rev-vdW-DF2 gives HgIn2Te4 (I-42m, tetragonal) an energy of formation of -0.2 eV/atom.
r2SCAN gives Pt7Ni5 (Pmm2) (remark: doubtful) an energy of formation of -0.1 eV/atom.